orthorhombic Ga2S3 (space group Imm2)
functional: r2SCAN
frequency ω of the strongest infrared-active mode: 294 cm^-1
integrated intensity of the strongest infrared absorption band: 539 km/mol
total intensity of the IR-active modes: 1633 km/mol
highest polar LO phonon frequency: 442 cm^-1
measured: Ga2S3 (γ, F-43m): zone-centre LO phonon = 10.8 THz (298 K, infrared reflectivity)

Li8TaO6 (space group P-1)
functional: r²SCAN and HSE06
frequency ω of the strongest infrared-active mode: 548 cm^-1
integrated intensity of the strongest infrared absorption band: 1527 km/mol
total intensity of the IR-active modes: 8931 km/mol
highest polar LO phonon frequency: 793 cm^-1

orthorhombic CaIn2Te4 (space group Cccm)
functional: r²SCAN+rVV10 and r²SCAN
frequency ω of the strongest infrared-active mode: 134 cm^-1
integrated intensity of the strongest infrared absorption band: 344 km/mol
total intensity of the IR-active modes: 1527 km/mol
highest polar LO phonon frequency: 190 cm^-1

monoclinic Co2V2O5(SeO3)2 (space group P21/m)
functional: r²SCAN+U and HSE06
frequency ω of the strongest infrared-active mode: 527 cm^-1
integrated intensity of the strongest infrared absorption band: 2940 km/mol
total intensity of the IR-active modes: 13514 km/mol
highest polar LO phonon frequency: 986 cm^-1

cubic LaCu7O12 (space group Im-3)
functional: r²SCAN and PBEsol+U
frequency ω of the strongest infrared-active mode: 534 cm^-1
integrated intensity of the strongest infrared absorption band: 10854 km/mol
total intensity of the IR-active modes: 13681 km/mol
highest polar LO phonon frequency: 609 cm^-1

tetragonal CsAuBr3 perovskite (space group I4/mmm)
functional: r²SCAN+rVV10 and r²SCAN
frequency ω of the strongest infrared-active mode: 59 cm^-1
integrated intensity of the strongest infrared absorption band: 52.3 km/mol
total intensity of the IR-active modes: 199 km/mol
highest polar LO phonon frequency: 240 cm^-1

trigonal Hf2Se3S (space group P-3m1)
functional: r²SCAN+rVV10 and r²SCAN
frequency ω of the strongest infrared-active mode: 109 cm^-1
integrated intensity of the strongest infrared absorption band: 1971 km/mol
total intensity of the IR-active modes: 2663 km/mol
highest polar LO phonon frequency: 297 cm^-1

orthorhombic YMgScS4 (space group Imma)
functional: r2SCAN
frequency ω of the strongest infrared-active mode: 203 cm^-1
integrated intensity of the strongest infrared absorption band: 900 km/mol
total intensity of the IR-active modes: 4089 km/mol
highest polar LO phonon frequency: 396 cm^-1

monoclinic La2Si3O9 (space group C2/m)
functional: r2SCAN
frequency ω of the strongest infrared-active mode: 753 cm^-1
integrated intensity of the strongest infrared absorption band: 1040 km/mol
total intensity of the IR-active modes: 12782 km/mol
highest polar LO phonon frequency: 1094 cm^-1

La3YSc4O12 (space group Pm)
functional: r2SCAN
frequency ω of the strongest infrared-active mode: 359 cm^-1
integrated intensity of the strongest infrared absorption band: 2230 km/mol
total intensity of the IR-active modes: 22079 km/mol
highest polar LO phonon frequency: 669 cm^-1

orthorhombic IrPSe (space group Pca21)
functional: r2SCAN
frequency ω of the strongest infrared-active mode: 380 cm^-1
integrated intensity of the strongest infrared absorption band: 326 km/mol
total intensity of the IR-active modes: 1109 km/mol
highest polar LO phonon frequency: 461 cm^-1

monoclinic PtGeF6 (space group C2/m)
functional: r²SCAN+rVV10 and r²SCAN
frequency ω of the strongest infrared-active mode: 541 cm^-1
integrated intensity of the strongest infrared absorption band: 571 km/mol
total intensity of the IR-active modes: 1981 km/mol
highest polar LO phonon frequency: 783 cm^-1

monoclinic K2ZrGe2O7 (space group C2/c)
functional: r2SCAN
frequency ω of the strongest infrared-active mode: 713 cm^-1
integrated intensity of the strongest infrared absorption band: 1584 km/mol
total intensity of the IR-active modes: 9450 km/mol
highest polar LO phonon frequency: 901 cm^-1

Ca2CuFeO3Se (space group P4/nmm)
functional: r²SCAN and PBEsol+U
frequency ω of the strongest infrared-active mode: 298 cm^-1
integrated intensity of the strongest infrared absorption band: 1697 km/mol
total intensity of the IR-active modes: 6352 km/mol
highest polar LO phonon frequency: 736 cm^-1

trigonal Er2O2Se (space group P-3m1)
functional: r2SCAN
frequency ω of the strongest infrared-active mode: 364 cm^-1
integrated intensity of the strongest infrared absorption band: 1869 km/mol
total intensity of the IR-active modes: 3367 km/mol
highest polar LO phonon frequency: 567 cm^-1

rhombohedral CdZnTe2 (space group R3m)
functional: r²SCAN+rVV10 and r²SCAN
frequency ω of the strongest infrared-active mode: 160 cm^-1
integrated intensity of the strongest infrared absorption band: 186 km/mol
total intensity of the IR-active modes: 530 km/mol
highest polar LO phonon frequency: 195 cm^-1

orthoferrite SmFeO3 (space group Pnma)
functional: r²SCAN+U and HSE06
frequency ω of the strongest infrared-active mode: 307 cm^-1
integrated intensity of the strongest infrared absorption band: 828 km/mol
total intensity of the IR-active modes: 5138 km/mol
highest polar LO phonon frequency: 653 cm^-1

orthorhombic MgCd2S3 (space group Cmc21)
functional: r2SCAN
frequency ω of the strongest infrared-active mode: 242 cm^-1
integrated intensity of the strongest infrared absorption band: 329 km/mol
total intensity of the IR-active modes: 1851 km/mol
highest polar LO phonon frequency: 378 cm^-1

hexagonal LaCuO2 (space group P63/mmc)
functional: r2SCAN
frequency ω of the strongest infrared-active mode: 282 cm^-1
integrated intensity of the strongest infrared absorption band: 1242 km/mol
total intensity of the IR-active modes: 2174 km/mol
highest polar LO phonon frequency: 700 cm^-1

SnSi2O6 (space group C2/c)
functional: r2SCAN
frequency ω of the strongest infrared-active mode: 797 cm^-1
integrated intensity of the strongest infrared absorption band: 1444 km/mol
total intensity of the IR-active modes: 7222 km/mol
highest polar LO phonon frequency: 1210 cm^-1

orthorhombic BaFe2Se3 (space group Pmc21)
functional: r²SCAN+rVV10 and PBEsol+U
frequency ω of the strongest infrared-active mode: 200 cm^-1
integrated intensity of the strongest infrared absorption band: 258 km/mol
total intensity of the IR-active modes: 815 km/mol

pyrochlore-type Pd2In2O7
functional: r2SCAN
frequency ω of the strongest infrared-active mode: 664 cm^-1
integrated intensity of the strongest infrared absorption band: 3120 km/mol
total intensity of the IR-active modes: 5863 km/mol
highest polar LO phonon frequency: 709 cm^-1

scheelite-type ScVO4 (space group I41/a)
functional: r2SCAN
frequency ω of the strongest infrared-active mode: 717 cm^-1
integrated intensity of the strongest infrared absorption band: 3477 km/mol
total intensity of the IR-active modes: 8143 km/mol
highest polar LO phonon frequency: 914 cm^-1

monoclinic Sr2Bi2O2S3 (space group C2/m)
functional: r2SCAN
frequency ω of the strongest infrared-active mode: 102 cm^-1
integrated intensity of the strongest infrared absorption band: 1547 km/mol
total intensity of the IR-active modes: 6686 km/mol
highest polar LO phonon frequency: 599 cm^-1

triclinic GaPOSe3 (space group P1)
functional: r2SCAN
frequency ω of the strongest infrared-active mode: 962 cm^-1
integrated intensity of the strongest infrared absorption band: 1301 km/mol
total intensity of the IR-active modes: 3070 km/mol
highest polar LO phonon frequency: 1014 cm^-1

Er2O2S (space group P-3m1)
functional: r2SCAN
frequency ω of the strongest infrared-active mode: 387 cm^-1
integrated intensity of the strongest infrared absorption band: 1691 km/mol
total intensity of the IR-active modes: 3480 km/mol
highest polar LO phonon frequency: 567 cm^-1

spinel CdCr2O4 (space group Fd-3m)
functional: r²SCAN+U and HSE06
frequency ω of the strongest infrared-active mode: 456 cm^-1
integrated intensity of the strongest infrared absorption band: 3169 km/mol
total intensity of the IR-active modes: 4717 km/mol
highest polar LO phonon frequency: 689 cm^-1

orthorhombic RbGeB3O7 (space group Pna21)
functional: r2SCAN
frequency ω of the strongest infrared-active mode: 1222 cm^-1
integrated intensity of the strongest infrared absorption band: 2329 km/mol
total intensity of the IR-active modes: 9005 km/mol
highest polar LO phonon frequency: 1525 cm^-1

rhombohedral Ca3ScRhO6 (space group R-3c)
functional: r2SCAN
frequency ω of the strongest infrared-active mode: 400 cm^-1
integrated intensity of the strongest infrared absorption band: 1637 km/mol
total intensity of the IR-active modes: 7930 km/mol
highest polar LO phonon frequency: 681 cm^-1

alpha-MnTe (space group P63/mmc)
functional: PBEsol+U
frequency ω of the strongest infrared-active mode: 137 cm^-1
integrated intensity of the strongest infrared absorption band: 385 km/mol
total intensity of the IR-active modes: 572 km/mol
highest polar LO phonon frequency: 187 cm^-1

aluminogermanate sodalite Na4Al3Ge3O12Cl
functional: r2SCAN
frequency ω of the strongest infrared-active mode: 845 cm^-1
integrated intensity of the strongest infrared absorption band: 6530 km/mol
total intensity of the IR-active modes: 11003 km/mol
highest polar LO phonon frequency: 930 cm^-1

triclinic ZnS2O7 (space group P-1)
functional: r2SCAN
frequency ω of the strongest infrared-active mode: 1249 cm^-1
integrated intensity of the strongest infrared absorption band: 1416 km/mol
total intensity of the IR-active modes: 5863 km/mol
highest polar LO phonon frequency: 1361 cm^-1